First-principles data

formula; space group; system; theory; remark; result; measured
Ca2Cu; I4/mmm; -; LDA; doubtful; electronic density of states near the Fermi level (within about 0.2 eV) 0.840 states/eV per atom; -
SrInAs; Pnma; conduction-band electrons; HSE06 + spin-orbit coupling; -; "absolute Seebeck coefficient S(T = 300 K) at doping level N = 1e+18 cm⁻³ -6 μV K⁻¹; absolute Seebeck coefficient S(T = 300 K) at doping level N = 1e+19 cm⁻³ -7 μV K⁻¹; absolute Seebeck coefficient S(T = 300 K) at doping level N = 1e+20 cm⁻³ -12 μV K⁻¹; absolute Seebeck coefficient S(T = 300 K) at doping level N = 1e+21 cm⁻³ -24 μV K⁻¹"; -
Cu6SnWSe8; F-43m; W antisite on the Sn site (W_Sn); r2SCAN with HSE06 band edges; further charges may be stable; FWHM at 300 K of the luminescence from hole capture by a centre of charge +1 0.20 eV; -
LiCuSn2TeSe2; R3m; -; HSE06; -; computed bandgap 0.65 eV; -
Ba2Zn3As2O2; I4/mmm; holes in the valence band; HSE06 + spin-orbit coupling; -; "peak thermoelectric power factor per relaxation time at 300 K 6.7 ×10¹⁰ W/(m K² s); peak thermoelectric power factor per relaxation time at 600 K 22 ×10¹⁰ W/(m K² s); peak thermoelectric power factor per relaxation time at 900 K 38 ×10¹⁰ W/(m K² s)"; -
Mn2CrO5; P2/c; -; r2SCAN+U; without LO-TO splitting; highest optical phonon frequency at Γ 672 cm⁻¹; -
ZnO/Mg0.25Zn0.75O on GaN(10−10); -; -; HSE06 + spin-orbit coupling; this method failed a lab check: barrier for holes; valence band step from Mg0.25Zn0.75O to ZnO 0.234 eV; -
Cr3MoSe8; Pm; -; r2SCAN+rVV10; without LO-TO splitting; highest optical phonon frequency at Γ 349 cm⁻¹; -
mercury cobalt thiocyanate (HgCo(SCN)4); I-4; -; r2SCAN and HSE06; -; "maximum longitudinal piezoelectric stress coefficient 0.03 C/m2; abs(dh) 0.0 pC/N; highest thickness coupling coefficient k_t² 0.0 %; square of the largest thickness-shear coupling factor k 1.4 %; maximum clamped-film piezoelectric constant e31,f 0.09 C/m2; maximum energy harvesting figure of merit 0.18 GPa"; -
Yb3P6O6N8; P-3; at 300 K; r²SCAN; -; "frequency at which the normalised accumulated lattice thermal conductivity reaches 50% 303 cm⁻¹; frequency at which the normalised accumulated lattice thermal conductivity reaches 90% 590 cm⁻¹"; -
MgZn2O3; Imm2; interstitial Zn (Zn_i); r2SCAN with HSE06 band edges; further charges may be stable; double donor level (+/2+) above Ev 3.09 eV; -
Cu2NiF6; C2/m; -; r2SCAN+U; -; "shear modulus 35.3 GPa; Young's modulus 94.1 GPa; negative ratio of transverse to axial strain 0.33; density ρ 4.94 g/cm³; inverse volume compressibility 90.1 GPa; A^U 1.4"; -
SrScH5; C2/c; -; r2SCAN shifted to the HSE06 gap; -; "optical absorption edge at 1 μm⁻¹ (direct transitions only) 3.95 eV; computed absorption onset relative to the band gap 1.38 eV; optical absorption edge at 10 μm⁻¹ (direct transitions only) 4.39 eV; α_direct at λ = 589 nm 0.00 per μm; theoretical maximum power conversion efficiency of a 0.5 μm thick solar cell from direct absorption 0.5 %"; -
TlBS3; P2_1/c; -; r²SCAN; -; "C11 35.0 GPa; C12 12.1 GPa; C13 16.8 GPa; C22 30.1 GPa; C23 7.2 GPa; C33 82.5 GPa"; -
CdI2-type vanadium dibromide; -; two-dimensional (2D) nanosheet, thickness 1 layer; HISS; not the ground state; computed bandgap 5.21 eV; -
Na5SnP3; P2_1/c; -; r2SCAN shifted to the HSE06 gap; -; "index of refraction for b-polarized light (589 nm) 3.28; refractive index at 589 nm for light polarized at 12° to a 3.42; 589 nm refractive index for polarization 19° off the c-axis 3.45"; -
Au5Bi; P2/m; -; HSE06; doubtful: it relaxed to a cell whose proportions differ from the given one's by over 8%; atomic volume 19.5 Å³ per atom; -
SnGe; P63mc; -; BLYP; -; mixing energy relative to Ge and Sn in the P63/mmc structure 24.94 meV/atom; -
selenium disulphide (SeS2); C2; conduction-band electrons; r2SCAN + spin-orbit coupling; -; largest ratio of power factor to scattering time at 300 K with a thermopower of at least 100 μV/K in magnitude 15 ×10¹⁰ W/(m K² s); -
Co3Ga; Pm-3m; ε_biax = +2% in the (001) plane, all other strains zero; PBEsol; -; net magnetization 1.00 μB/atom; -
Hf3Ta3Ir10; P2/m; -; LAK; doubtful: it includes the strain energy of another functional's geometry; ΔE_mix vs. Pbam Hf3Ir5 and Pbam Ta3Ir5 -4.069 meV/atom; -
ordered Cs0.5Rb0.5H; R3m; -; MACE-MPA-0 (machine-learned potential); -; ΔHf -0.20 eV/atom; -
LiMnP; P4/nmm; -; r²SCAN; -; VB1–VB2 splitting in the spin channel of the VBM 0.00 eV; -
arsenopyrite-type RhP2; P21/c; holes; HSE06 + spin-orbit coupling; -; "absolute Seebeck coefficient S(T = 900 K) at doping level N = 1e+18 cm⁻³ 430 μV K⁻¹; absolute Seebeck coefficient S(T = 900 K) at doping level N = 1e+19 cm⁻³ 466 μV K⁻¹; absolute Seebeck coefficient S(T = 900 K) at doping level N = 1e+20 cm⁻³ 286 μV K⁻¹; absolute Seebeck coefficient S(T = 900 K) at doping level N = 1e+21 cm⁻³ 115 μV K⁻¹"; -
BaAu2SnSb; I-4m2; -; r2SCAN+rVV10; -; bulk modulus B0 70 GPa; -
A15 V3Si; Pm-3n; -3% uniaxial strain along [110], other dimensions held; PET-MAD-S 1.6 (machine-learned potential); -; lowest ω_opt(Γ) (< 0 if imaginary) 178.5 cm⁻¹; -
BiCuSeO; P4/nmm; biaxial ε∥ = -0.75%, (001) plane; r2SCAN0; -; computed bandgap 2.21 eV; unstrained BiCuSeO (ZrSiCuAs type, P4/nmm): band gap = 0.8 eV (indirect)
ordered PbSe0.5Te0.5; Pmm2; under uniaxial strain of +2.4% in the [010] direction, other dimensions fixed; HSE06; -; "⟨dNN⟩ 3.060 Å; minimum first-shell coordination distance d_min of Pb 2.958 Å; longest Pb–X distance (X = first-shell neighbor) 3.470 Å"; -
CaLa2HfO6; P-6m2; -; r²SCAN; -; median optical excitation energy 8.684 eV; -
ordered Sn0.5Ge0.5S0.25Se1.75; P1; Cl on the Se site (Cl_Se) (site 6 of 7), 1 out of 14; r2SCAN-L; doubtful: it includes the strain energy of another functional's geometry; substitution energy E_sub -0.93 eV; -
SrBiFeTiO6; R3; -; HSE06; -; computed smallest valence-to-conduction band separation at the same k-point 3.67 eV; -
La2Pd2Ge3; Cmcm; -; r²SCAN; -; "average partial charge on lanthanum by Bader partitioning 1.48 e; average partial charge on palladium by Bader partitioning -0.56 e; average partial charge on germanium by Bader partitioning -0.61 e"; -